Computed values

Within r²SCAN+rVV10, MgInGaTe4 (I-4) is found to have a unit cell volume of 466.5 Å³, a number of formula units Z of 2 and a volume per atom of 33.32 Å³.

In3GaTeSe3 (Pm) was studied in DFT (LDA) (remark: doubtful: it relaxed to a cell whose proportions differ from the given one's by over 8%), where its unit cell volume equals 200.8 Å³ and its number of formula units Z equals 1.

Hf3ZrO8 (C2/m) was studied in LAK, where its unit cell volume equals 306.0 Å³ and its number of formula units Z equals 2.

Within PET-MAD-S 1.6 (machine-learned potential), AgPN2 (I-42d) is found to have a unit cell volume of 177.2 Å³ and a number of atoms in the cell of 16.

Within DFT-PBEsol, SnSi5C3Ge3 (P3m1) is found to have a unit cell volume of 182.5 Å³, a number of formula units Z of 1 and a volume per atom of 15.21 Å³.

TiCu2Al3 (Pm) was studied in DFT-PBEsol, where its unit cell volume (Z = 1) equals 84.44 Å³.

RbCsZn2AsP (C2/m) was studied in DFT-PBEsol, where its unit cell volume equals 661.6 Å³ and its number of formula units Z equals 4.

Within MACE-MPA-0 (machine-learned potential), cubic CoZrF6 is found to have a unit cell volume (Z = 4) of 546.7 Å³ and a volume per atom of 17.09 Å³.

Within rev-vdW-DF2, ordered LiIn0.5Al0.5SSe (P1) is found to have a unit cell volume of 184.9 Å³, a number of atoms in the cell of 8 and a volume per atom of 23.11 Å³.

Pt4Pd (C2/m) was studied in DFT-PBE, where its unit cell volume (Z = 2) equals 156.2 Å³.

Within EAM (force field), FePdNiPt (P4/mmm) is found to have a unit cell volume of 104.3 Å³ and a number of formula units Z of 2.

Within r²SCAN+rVV10, Rb3La3PuSe8 (R-3m) is found to have a unit cell volume (hexagonal axes) of 1583 Å³ and a number of formula units Z of 3.

Within vdW-DF3-opt2, TaTi3Ge2 (I4mm) is found to have a unit cell volume of 191.7 Å³ and a number of atoms in the cell of 12.

Within r²SCAN+rVV10, C19H14O4 (P-1) is found to have a unit cell volume (74 atoms) of 684.5 Å³.

Mg4SSe3 (Amm2) was studied in PET-OMat-S (machine-learned potential), where its unit cell volume equals 415.2 Å³ and its number of formula units Z equals 2.

Cs2PbGe2Te4 (C2/m) was studied in DFT-HSE06, where its unit cell volume (Z = 2) equals 683.3 Å³.

Within DFT-PBEsol, Sr3CaN2Br2 (R-3m) is found to have a unit cell volume (hexagonal axes, 48 atoms) of 1087 Å³.

Within B3LYP, Laves phase RbBi2 is found to have a unit cell volume of 951.4 Å³, a number of atoms in the cell of 24 and a volume per atom of 39.64 Å³.

K2Hg2O3 (Pmmn) was studied in DFT-r2SCAN, where its unit cell volume equals 310.8 Å³ and its number of atoms in the cell equals 14.

Within rev-vdW-DF2, PdAg2Sn4 (C2/m) is found to have a unit cell volume (14 atoms) of 331.5 Å³.

Within DFT (LDA), Ga2PSb (R-3m) is found to have a unit cell volume (hexagonal axes) of 232.8 Å³ and a number of formula units Z of 3.

Cs3KAuI2Cl (Pm) was studied in SevenNet-l3i5 (machine-learned potential), where its unit cell volume equals 400.4 Å³ and its number of formula units Z equals 1.

Y6C2NTe3 (C2/m) was studied in PET-OMAD-S (machine-learned potential), where its unit cell volume equals 507.0 Å³ and its number of atoms in the cell equals 24.

Within DFT-r2SCAN, Mn4Co5Ga (P4/mmm) is found to have a unit cell volume of 115.9 Å³, a number of atoms in the cell of 10 and a volume per atom of 11.59 Å³.

CdSiP2 (P3m1) was studied in DFT (LDA), where its unit cell volume equals 83.59 Å³ and its number of formula units Z equals 1.

Within DFT-PBE, CuPt-ordered InSb0.5As0.5 is found to have a unit cell volume (hexagonal axes) of 396.2 Å³ and a number of atoms in the cell of 12.

InGaAlAs3 (Imm2) was studied in DFT-PBEsol, where its unit cell volume (12 atoms) equals 294.1 Å³.

HfZrZnIn (I4/mmm) was studied in PET-OMAD-S (machine-learned potential), where its unit cell volume (Z = 4) equals 308.7 Å³ and its volume per atom equals 19.29 Å³.

cubic Laves phase NbCr2 was studied in B3LYP, where its unit cell volume equals 333.6 Å³, its number of formula units Z equals 8 and its volume per atom equals 13.90 Å³.

MnFe2Co (P3m1) was studied in r²SCAN+rVV10, where its unit cell volume equals 39.73 Å³ and its number of atoms in the cell equals 4.

Within SevenNet-0 (machine-learned potential), AgAl3 (P-3m1) is found to have a unit cell volume (4 atoms) of 66.79 Å³.

BaNi2Ge (Pmmn) was studied in DFT-r2SCAN, where its unit cell volume equals 163.8 Å³ and its number of formula units Z equals 2.